DFT results

crystal  symmetry  method  Re(ε) at 633 nm  imaginary permittivity ε″ at 633 nm
Sc2Pt2Zn  P4/mbm  r²SCAN  -3.9  17
IrRhY2  P4/mmm, No. 123  r²SCAN  -6.6  9.5
gold(I) fluoride  Pnma, No. 62  r2SCAN+rVV10  6.5  9.2
Sn2Zn2Ba  I4/mmm, No. 139  r²SCAN  -2.2  20